{"compound": "ordered ZrSb0.5As0.5", "space_group": "R3m", "method": "r2SCAN", "nearest neighbours (Zr–As) [Å]": 2.68, "nearest neighbours (Zr–Sb) [Å]": 2.96}
{"compound": "Ag2Ga2Bi", "space_group": "I4/mmm", "method": "r2SCAN", "nearest neighbours (Ag–Ga) [Å]": 2.72, "nearest neighbours (Ag–Bi) [Å]": 3.15}
{"compound": "Li3Cm(BO3)2", "space_group": "P21/c", "method": "r2SCAN", "nearest neighbours (B–O) [Å]": 1.37, "nearest neighbours (Li–O) [Å]": 1.87, "nearest neighbours (Cm–O) [Å]": 2.35}
{"compound": "Mg3P2", "space_group": "P-3m1", "method": "r2SCAN", "nearest neighbours (Mg–P) [Å]": 2.52}
{"compound": "RbPbIBr2", "space_group": "P4/mbm", "method": "r2SCAN+rVV10", "nearest neighbours (Pb–Br) [Å]": 2.98, "nearest neighbours (Pb–I) [Å]": 3.16, "nearest neighbours (Rb–Br) [Å]": 3.68}
{"compound": "ordered Rb0.5K0.5OH", "space_group": "I4/m", "method": "r2SCAN", "nearest neighbours (O–H) [Å]": 0.97, "nearest neighbours (K–O) [Å]": 2.68, "nearest neighbours (Rb–O) [Å]": 3.08}
{"compound": "CsLiReBr6", "space_group": "P-31c", "method": "r2SCAN+rVV10", "nearest neighbours (Re–Br) [Å]": 2.52, "nearest neighbours (Li–Br) [Å]": 2.68, "nearest neighbours (Cs–Br) [Å]": 3.56}
{"compound": "GeO2", "space_group": "I41/amd", "method": "r2SCAN", "nearest neighbours (Ge–O) [Å]": 1.87}
{"compound": "MgW4Ir5", "space_group": "P4/mmm", "method": "r2SCAN", "nearest neighbours (W–Ir) [Å]": 2.67, "nearest neighbours (Mg–Ir) [Å]": 2.76}
{"compound": "CaNi4Zn", "space_group": "P-6m2", "method": "r2SCAN", "nearest neighbours (Ni–Ni) [Å]": 2.41, "nearest neighbours (Ni–Zn) [Å]": 2.43, "nearest neighbours (Ca–Zn) [Å]": 2.87}
{"compound": "Ba2Sr2Ca3", "space_group": "P-1", "method": "r2SCAN", "nearest neighbours (Ba–Ca) [Å]": 4.03, "nearest neighbours (Sr–Ca) [Å]": 4.03}
{"compound": "Y2MgPd2", "space_group": "P4/mbm", "method": "r2SCAN", "nearest neighbours (Pd–Pd) [Å]": 2.85, "nearest neighbours (Y–Pd) [Å]": 2.87, "nearest neighbours (Mg–Pd) [Å]": 3.00}